First-principles data

With r2SCAN, against HSE06's band edges, we obtain for a H_{i} center in copper gallium aluminum telluride Cu2GaAlTe4 (I-4, no. 82) a defect's donor level, below the conduction-band bottom of 0.94 eV, a defect's acceptor level, above the valence-band top of 0.63 eV, a defect's deepest level, from the nearer band edge of 0.63 eV and a formation energy of interstitial H⁺ at the valence-band top of 1.37 eV.
Calculations on a N_{O} center in ordered Mg0.8Zn0.2O (C2/m, no. 12) with r2SCAN, against HSE06's band edges yield a defect's donor level, below the conduction-band bottom of 4.12 eV, a depth of N's deepest level of 2.11 eV and a defect's acceptor level, above the valence-band top of 2.11 eV.
Calculations on a vanadium atom occupying a Nb lattice site in fergusonite LuNbO4 with r2SCAN, against HSE06's band edges yield a defect's donor level, below the conduction-band bottom of 4.58 eV, a defect's acceptor level, above the valence-band top of 3.59 eV, a defect's deepest level, from the nearer band edge of 1.64 eV, a peak of the defect's emission of 2.57 eV and a defect's classical barrier to capture of 1.63 eV.
Calculations on interstitial Mg in HgCdSeS (R3m) with a hydrogen-like model (on r2SCAN's band mass) (remark: a hydrogen-like estimate) yield a defect's donor level, below the conduction-band bottom of 0.00 eV and a defect's deepest level, from the nearer band edge of 0.02 eV.